Task: estimate the r2SCAN result for S5SeY5 (C2/m, no. 12).
Answer: formation enthalpy -2.30 eV atom⁻¹

Task: estimate the r2SCAN result for LaCu2 (I41/amd).
Answer: 5d orbital population per La atom (occupied states) 2.3, centroid of the occupied La 5d PDOS (E_F = 0) -2.26 eV, 4f orbital population per La atom (occupied states) 0.2, centroid of the occupied La 4f PDOS (E_F = 0) -1.93 eV, 3d orbital population per Cu atom (occupied states) 9.7 and centroid of the occupied Cu 3d PDOS (E_F = 0) -3.25 eV

Task: estimate the r2SCAN result for Sc2ZrO (Cmmm).
Answer: g(E_F) 0.78 per eV per atom

Q: What does r2SCAN give for Nb4Rh (R-3m, no. 166)?
A: The d_NN(Nb–Rh) is 2.76 Å and the first-neighbor distance r(Nb–Nb) is 2.79 Å.